DFT results

With r²SCAN, we obtain for KAlAs₂O₇ [No. 2] (for T = 600 K) a median free path (heat carriers) of 1.1 nm, a median speed (heat carriers) of 2.1 km/s and a median lifetime (heat carriers) of 0.67 ps.
Calculations on Mg₃PdAl₃Si₂ [No. 189] with r²SCAN yield a field gradient Vzz (Mg) of -0.58 ×10²¹ V/m², a field gradient's asymmetry (Mg) of 0.18, a quadrupole coupling size (Mg) of 2.79 MHz, a highest NQR line (Mg) of 0.830 MHz, a field gradient Vzz (Pd) of 5.54 ×10²¹ V/m² and a field gradient's asymmetry (Pd) of 0.00.
With r²SCAN, we obtain for KNaHfO3 [C2/c] an electron density of states mass of 0.49 m_e, an effective density of conduction states at 300 K of 8.7e+18 per cm³, a distance to the next conduction band of 1.34 eV, a hole mass of 4.3 m_e, a hole density of states mass of 5.2 m_e and an effective density of valence states at 300 K of 3e+20 per cm³.
With r²SCAN, we obtain for U₃Ru₄Al₁₂ [No. 194] a mean Bader charge (U) of 1.09 e, a mean Bader charge (Ru) of -4.31 e and a mean Bader charge (Al) of 1.16 e.
Calculations on Zr₅RuAl₄ [No. 123] with PET-MAD-S 1.6 (machine-learned potential) yield a bulk modulus of 109 GPa.
Calculations on an oxygen self-interstitial in Cu₂WO₄ [No. 2] with r²SCAN with HSE06 band edges (remark: further charges may be stable) yield a transition level above valence band (-1/-2) of 1.50 eV and a transition level below conduction band (-1/-2) of 0.84 eV.
With PET-OMat-S (machine-learned potential), we obtain for Ta₂CrOs [No. 123] a lowest optical phonon at the zone centre (negative if imaginary) of 106.3 cm⁻¹.
Calculations on O vacancy in Li2ScIO6 [R3] (site 9b at 0.05 0.68 0.29, in equilibrium with the phases into which the crystal would decompose) with r²SCAN with HSE06 band edges (remark: further charges may be stable) yield a formation energy with Fermi level at valence band top (charge +2) of -1.65 eV, a formation energy with Fermi level at valence band top (charge +1) of 0.31 eV and a formation energy with Fermi level at valence band top (charge 0) of 2.46 eV.
Calculations on RuMo2Se4 [P1] with r²SCAN yield a distance to the next valence band of 0.03 eV.
Calculations on Na2TlSb [Fm-3m] with r²SCAN+rVV10 yield a shear modulus of 22.8 GPa, a Young's modulus of 54.3 GPa, a Poisson ratio of 0.19, a density of 5.89 g/cm³, a hydrostatic bulk modulus of 29.3 GPa and a universal anisotropy index of 0.16.
With r²SCAN+rVV10, we obtain for Nd₂Sb [No. 139] a nearest neighbours (Nd–Nd) of 3.21 Å and a nearest neighbours (Nd–Sb) of 3.23 Å.
With r²SCAN+U, we obtain for Tl₂Mn₂O₇ [No. 227] a mean on site force constant (Tl) of 194 N/m, a mean on site force constant (Mn) of 394 N/m and a mean on site force constant (O) of 196 N/m.